BaSrCrNbO6 (space group F-43m) | r2SCAN-L (remark: not the ground state) | magnetic moment 3.0 μB per formula unit
orthorhombic CaLaNiN2 (calcium lanthanum nickel nitride) (space group Pnma) | r²SCAN (remark: the magnetic order is undecided) | total spin moment 0.00 μB/formula unit
monoclinic CsLiAl2Te2Se2 (space group C2/m) | r2SCAN+rVV10 | total magnetic moment 0.00 μB/formula unit
tetragonal Ni15O16 (nickel oxide) (space group I4/mmm) | r2SCAN+U | net magnetic moment per formula unit 0.00 μB
tetragonal PrRe2Os2B4 (praseodymium rhenium osmium boride) (space group P-4) | GGA-PBE (remark: 4f moments left out) | net magnetic moment per formula unit 0.00 μB
hexagonal CsNiGeO4 (space group P63) | PBE+U | net moment 0.00 μB/formula unit
orthorhombic CuCrSbO4 (space group Imma) | PBE+U (remark: another spin order may be lower) | net moment per formula unit 2.49 μB
monoclinic LiLuSe2 (lithium lutetium selenide) (space group P2/m) | HSE | total magnetic moment 0.00 μB per formula unit
Mo6Sb11Te3 (space group Imm2) | GGA-PBE | magnetic moment per formula unit 0.00 μB
hexagonal intermetallic Y2Fe3Al (space group P63/mmc) | HSE (remark: other calculations of this phase find no net moment) | net moment per formula unit 7.16 μB
CdI2 (space group Pnma) | r2SCAN+rVV10 | magnetic moment 0.00 μB/formula unit
tetragonal Cs2RbI3 (cesium rubidium iodide) (space group P4/mmm) | HSEsol | net magnetic moment 0.00 μB per formula unit
alpha-Sr2VO4 (space group I4/mmm) | AM05 (remark: other calculations of this phase find no net moment) | total magnetic moment 0.83 μB per formula unit
cubic intermetallic Fe7Rh (space group Im-3m) | r²SCAN | net magnetic moment 20.06 μB/formula unit
orthorhombic intermetallic Mn3Pd3Au2 (space group Cmmm) | r²SCAN (remark: the magnetic order is undecided) | total spin moment 5.01 μB per formula unit
TiAl2NbCo8 (space group R3m) | PBE+rVV10L (remark: another spin order may be lower) | net magnetic moment 5.67 μB per formula unit